DFT results

At the r2SCAN level, CdZnSeTe in No. 9 shows a lowest zone-center optical phonon frequency (negative if imaginary) of 46.93 1/cm.